DFT results

Compound  Symmetry  Case  Functional  Sb isomer shift relative to InSb [mm/s]  Sb quadrupole coupling constant [mm/s]  Principal EFG component V_zz at the Sb site [×10²¹ V/m²]  Quadrupole asymmetry parameter for antimony
Hf₃Pd₄Bi₂Sb₂  I4̄2m, tetragonal  Sb-121 Mossbauer data  r²SCAN  1.85  3.03  -6.92  0.17
Sc₃Sb₂O₂  C2/m, monoclinic  Sb-121 Mossbauer data  r²SCAN  -0.01  -11.95  27.3  0.48
Sc2PtSb  Amm2  121Sb Mössbauer spectrum  r²SCAN  1.84  3.64  -8.31  0.64
RbSb(PO₄)₂  P3̄, trigonal  Sb-121 Mossbauer data  r²SCAN  9.40  0.37  -0.83  0.00